Simulation summary

HSE06 predicts that N<sub>C</sub> in 4H-silicon carbide (remark: shallow levels aren't counted) has an only stable defect charge of 1 e.
HSE06 predicts that Cd on In's site next to Si on In's site in zinc-blende InP (space group F-43m) (remark: shallow levels aren't counted) has an only stable defect charge of 0 e.
HSE06 gives Al on Ge's site in diamond-cubic Ge (space group Fd-3m) (remark: shallow levels aren't counted) an only stable defect charge of -1 e.
HSE06 predicts that Al on Mg's site in MgO (space group Fm-3m) (remark: shallow levels aren't counted) has an only stable defect charge of 1 e.